{"formula": "La2Ti4O11", "sg": "C2/c", "xc": "r²SCAN", "remark": "without LO-TO splitting", "top optical phonon [cm-1]": 813}
{"formula": "Na2PdCl6", "sg": "R-3", "xc": "r2SCAN+D3(BJ)", "remark": "without LO-TO splitting", "top optical phonon [cm-1]": 337}
{"formula": "rhombohedral Ta₂Co₃Cu", "sg": "#166", "xc": "SevenNet-l3i5 (machine-learned potential)", "remark": "without LO-TO splitting", "top optical phonon [cm-1]": 351}
{"formula": "monoclinic CaPbC₄N₄S₄", "sg": "#5", "xc": "r²SCAN", "remark": "without LO-TO splitting", "top optical phonon [cm-1]": 2085}
{"formula": "orthorhombic ordered In₀.₅Al₀.₅P₀.₅As₀.₅", "sg": "#25", "xc": "r²SCAN", "remark": "without LO-TO splitting", "top optical phonon [cm-1]": 400}
{"formula": "Pd3Ag3Sn2", "sg": "P-6m2", "xc": "SevenNet-l3i5 (machine-learned potential)", "remark": "without LO-TO splitting", "top optical phonon [cm-1]": 170}
{"formula": "orthorhombic Nb₄Ni₃Rh", "sg": "#47", "xc": "GGA-PBEsol", "remark": "without LO-TO splitting", "top optical phonon [cm-1]": 268}
{"formula": "tetragonal Zn₂GaPN₄", "sg": "#82", "case": "(001) in-plane biaxial strain of +3%", "xc": "PET-MAD-S 1.6 (machine-learned potential)", "remark": "without LO-TO splitting", "top optical phonon [cm-1]": 845}
{"formula": "tetragonal YTiGe", "sg": "#129", "xc": "PET-OMat-S (machine-learned potential)", "remark": "without LO-TO splitting", "top optical phonon [cm-1]": 263}
{"formula": "tetragonal ordered Ge₀.₅Si₀.₅O₂", "sg": "#109", "case": "+2% uniaxial deformation along [110]", "xc": "GGA-PBEsol", "remark": "without LO-TO splitting", "top optical phonon [cm-1]": 866}
{"formula": "triclinic C₁₀H₁₀Cl₂CdN₆O₂", "sg": "#2", "xc": "r2SCAN+D3(BJ)", "remark": "without LO-TO splitting", "top optical phonon [cm-1]": 3580}
{"formula": "orthorhombic ordered Cs₀.₅Rb₀.₅Te", "sg": "#26", "case": "(001) in-plane biaxial strain of -2%", "xc": "r²SCAN", "remark": "without LO-TO splitting", "top optical phonon [cm-1]": 171}
{"formula": "orthorhombic TiNbRu₃Ga", "sg": "#38", "case": "+3% axial strain along [001] at fixed cross-section", "xc": "GGA-PBEsol", "remark": "without LO-TO splitting", "top optical phonon [cm-1]": 262}
{"formula": "trigonal SbTe", "sg": "#164", "xc": "r2SCAN+rVV10", "remark": "without LO-TO splitting", "top optical phonon [cm-1]": 179}
{"formula": "orthorhombic VPd", "sg": "#51", "xc": "HISS", "remark": "without LO-TO splitting", "top optical phonon [cm-1]": 238}
{"formula": "orthorhombic In₃Sn", "sg": "#59", "xc": "r²SCAN", "remark": "doubtful; without LO-TO splitting", "top optical phonon [cm-1]": 105}
{"formula": "tetragonal CsK₄CuO₂Se", "sg": "#123", "case": "-1.5% uniaxial deformation along [001]", "xc": "r2SCAN+D3(BJ)-ATM", "remark": "without LO-TO splitting", "top optical phonon [cm-1]": 658}
{"formula": "monoclinic GaAl₂(PO₄)₃", "sg": "#5", "xc": "r²SCAN", "remark": "without LO-TO splitting", "top optical phonon [cm-1]": 1222}
{"formula": "MgRuF6", "sg": "R-3", "xc": "r²SCAN", "remark": "without LO-TO splitting", "top optical phonon [cm-1]": 645}
{"formula": "triclinic Bi₂₅FeO₃₉", "sg": "#1", "xc": "r2SCAN+U", "remark": "without LO-TO splitting", "top optical phonon [cm-1]": 647}
{"formula": "orthorhombic Mo₃SiC", "sg": "#63", "xc": "PET-OMAD-S (machine-learned potential)", "remark": "without LO-TO splitting", "top optical phonon [cm-1]": 722}
{"formula": "rhombohedral Mn₂Ni₃", "sg": "#166", "xc": "PET-OMat-S (machine-learned potential)", "remark": "without LO-TO splitting", "top optical phonon [cm-1]": 286}
{"formula": "tetragonal ordered FrNaTe₀.₇₅Se₀.₂₅", "sg": "#107", "case": "+1% uniaxial deformation along [110]", "xc": "GGA-PBEsol", "remark": "without LO-TO splitting", "top optical phonon [cm-1]": 183}
{"formula": "monoclinic K₂GeBr₄", "sg": "#12", "case": "(001) in-plane biaxial strain of -1%", "xc": "GGA-PBEsol", "remark": "without LO-TO splitting", "top optical phonon [cm-1]": 159}
{"formula": "orthorhombic ordered Mg₀.₂₅Cd₀.₇₅S₀.₇₅Te₀.₂₅", "sg": "#31", "xc": "r2SCAN+D4", "remark": "without LO-TO splitting", "top optical phonon [cm-1]": 347}
{"formula": "CaMgGe2O6", "sg": "C2/c", "xc": "r²SCAN", "remark": "without LO-TO splitting", "top optical phonon [cm-1]": 854}
{"formula": "CuAu2InSb2", "sg": "P-4m2", "xc": "PET-OMat-S (machine-learned potential)", "remark": "without LO-TO splitting", "top optical phonon [cm-1]": 140}
{"formula": "tetragonal ordered Cs₀.₂₅K₀.₂₅Na₀.₅MgAs", "sg": "#107", "xc": "PET-OMAD-S (machine-learned potential)", "remark": "without LO-TO splitting", "top optical phonon [cm-1]": 335}
{"formula": "orthorhombic Ga₂Al₂N₃As", "sg": "#35", "xc": "HSE", "remark": "without LO-TO splitting", "top optical phonon [cm-1]": 589}
{"formula": "trigonal VSiC₂", "sg": "#156", "xc": "MACE-MPA-0 (machine-learned potential)", "remark": "without LO-TO splitting", "top optical phonon [cm-1]": 717}
{"formula": "rhombohedral CaCu₄P₂", "sg": "#166", "case": "(0001) in-plane biaxial strain of -0.5%", "xc": "PET-OMAD-S (machine-learned potential)", "remark": "without LO-TO splitting", "top optical phonon [cm-1]": 290}
{"formula": "ScInY2N4", "sg": "C2/m", "xc": "HSE", "remark": "without LO-TO splitting", "top optical phonon [cm-1]": 595}